DFT results

Crystal, Symmetry, Method, Cohesive energy (E_coh) [eV/atom], DOS at E_F [per eV per atom], γ_bare [mJ/(mol K²)], Density [g/cm³], Formation energy per atom including spin-orbit coupling [eV/atom]
hexagonal LaMn2Ir3, P6/mmm, DFT (r2SCAN), 5.84, 0.57, 8.04, 13.07, -0.546